Computed values

LiBeBN2 in Pmm2 by r2SCAN → cell volume 43.90 Å³, number of formula units Z 1
CuNi4Sc in No. 216 by r2SCAN → cell volume V 293.0 Å³, number of formula units Z 4, volume per atom 12.21 Å³
CsKMgPb in No. 38 by r²SCAN-L → unit cell volume (16 atoms) 710.7 Å³
CaMgHg2As2 in P1 by PBEsol → unit cell volume (6 atoms) 142.9 Å³
LuN in Fm-3m by MS2 → conventional cell volume 104.5 Å³, number of atoms in the cell 8
ZnO (zinc oxide) in No. 216 by PET-OMat-S (machine-learned potential) → unit cell volume (8 atoms) 99.17 Å³
B2 RuTi in No. 221 by r²SCAN+rVV10 → cell volume (Z = 1) 28.60 Å³
F6NbTl in No. 148 by r2SCAN → cell volume V (hexagonal axes) 388.8 Å³, number of formula units Z 3, volume per atom 16.20 Å³
Li2O6WZr in No. 146 by PBE → cell volume V (hexagonal axes) 331.7 Å³, number of atoms in the cell 30
Au2BaCa2 in No. 139 by PBEsol → unit cell volume (Z = 2) 299.5 Å³, volume per atom 29.95 Å³
BiIn4Ni4Sb3 in No. 215 by HSE03 → unit-cell volume (Z = 1) 244.8 Å³
Na4ReO4N in I4 by r2SCAN → unit cell volume 250.6 Å³, number of atoms in the cell 20
BaSrPt2Ga2Sn4 in Amm2 by HSE12s → cell volume V 492.6 Å³, number of formula units Z 2
NaFeAlH6 in P312 by r2SCAN → unit cell volume 79.92 Å³, number of atoms in the cell 9
Ge3Si2Sn in No. 8 by PBEsol → unit-cell volume (Z = 2) 283.9 Å³
In2PSb in No. 12 by HISS → volume of the conventional unit cell 190.7 Å³, number of formula units Z 2, volume per atom 23.84 Å³
Be5Ge2N6 in C222 by HSE06 → volume of the unit cell (26 atoms) 210.3 Å³, volume per atom 8.090 Å³
CuKMn2P2 in No. 129 by r2SCAN → unit cell volume (12 atoms) 222.5 Å³
CaO (quicklime) in No. 194 by r2SCAN → unit cell volume (4 atoms) 65.48 Å³
MgSnSeTe in R3m by WC → cell volume (hexagonal axes, Z = 3) 321.7 Å³, volume per atom 26.81 Å³
BBr2H4Tl3 in No. 21 by r²SCAN+rVV10 → cell volume V (20 atoms) 385.0 Å³
Ga (gallium) in No. 166 by r2SCAN → unit cell volume (hexagonal axes, 36 atoms) 781.6 Å³, volume per atom 21.71 Å³
AlAuNiPd3 in No. 187 by optPBE-vdW → unit cell volume (Z = 1) 91.65 Å³
LiBiO3 in R-3 by PBEsol → cell volume V (hexagonal axes, Z = 6) 373.4 Å³